Calculated properties

Task: estimate the r²SCAN result for Ba4 O12 Pb1 Zr3 (space group Im-3m).
Answer: field gradient's asymmetry (Zr) 0.00, quadrupole coupling size (Zr) 3.90 MHz and highest NQR line (Zr) 1.17 MHz

Q: What does r2SCAN+rVV10 shifted to the HSE06 gap give for C12H9ClN2O2Ru (space group P-1)?
A: The refractive index at long wavelengths is 1.91, the electronic permittivity is 3.64, the refractive index at 589 nm is 1.98, the birefringence at long wavelengths is 0.456, the birefringence at 589 nm is 0.531 and the Abbe number is 16.

Task: estimate the r²SCAN result for Au1 Ba2 Sr1 (space group Cmcm).
Answer: net spin moment (with spin-orbit coupling) 0.31 μB per formula unit

Q: What does r2SCAN+SOC give for Br1 Cs2 I3 Pb1 (space group Immm)?
A: The volume is 51.5 Å³ per atom.

Q: What does PBEsol give for B2 In2 P1 Sb3 (space group R3m)?
A: The density of states within about 0.4 eV of the Fermi level is 0.356 states/eV per atom.

Q: What does PET-OMAD-S (machine-learned potential) give for Au1 Cu4 In2 Sn1 (space group Pmm2)?
A: The highest zone-centre vibration of the computed cell is 251.8 cm⁻¹.

Q: What does r²SCAN give for In1 Mg1 S4 Sc1 (space group Imma) (for T = 300 K)?
A: The lattice thermal conductivity (a) is 8.9 W/(m K), the lattice thermal conductivity (b) is 8.8 W/(m K) and the lattice thermal conductivity (c) is 8.5 W/(m K).

Q: What does PET-MAD-S 1.6 (machine-learned potential) give for C1 Ge9 Si2 (space group P3m1)?
A: The lowest optical phonon at the zone centre (negative if imaginary) is 43.75 cm⁻¹.

Q: What does PBEsol give for Co1 Fe4 Ni2 (space group Fmm2) (+2% isotropic strain within the (001) plane)?
A: The volume is 11.1 Å³ per atom.

Q: What does r2SCAN+rVV10 give for Fr2 K1 Nb1 Te4 (space group I-42m)?
A: The energy above hull is 5 meV/atom, the density is 4.99 g/cm³ and the formation energy with spin-orbit coupling is -0.937 eV/atom.

Task: estimate the r²SCAN result for the 193Ir Mössbauer effect in Al3 Ir1 Pd2 Sc3 (space group P-62m).
Answer: isomer shift against Ir metal (Ir) 1.54 mm/s

Task: estimate the r²SCAN result for Ga1 Mg4 Pd1 (space group I422).
Answer: quadrupole coupling size (Pd) 49.6 MHz, highest NQR line (Pd) 14.9 MHz, field gradient Vzz (Ga) -5.35 ×10²¹ V/m², field gradient's asymmetry (Ga) 0.00, quadrupole coupling size (Ga) 22.1 MHz and highest NQR line (Ga) 11.1 MHz

Q: What does PET-MAD-S 1.6 (machine-learned potential) give for a free-standing 2D crystal of Bi1 Ge1 Sb1 Te4 (biaxially strained in plane by +2.4%)?
A: The energy relative to the unstrained cell is 6.426 meV/atom and the mean in-plane stress, positive in tension is 1.811 N/m.

Task: estimate the r²SCAN result for Al1 O6 Pt1 Ta1 (space group P4_2nm).
Answer: electron Frohlich coupling 1.17, electron polaron binding 89 meV, electron polaron mass 0.71 m_e, hole Frohlich coupling 3.15 and hole polaron binding 247 meV

Q: What does HSE06 give for Hg1 Te4 Zn3 (space group I-42m)?
A: The computed band gap is 1.50 eV.

Task: estimate the r2SCAN+rVV10 result for K2PdS3 (space group C2/m).
Answer: computed band gap 0.85 eV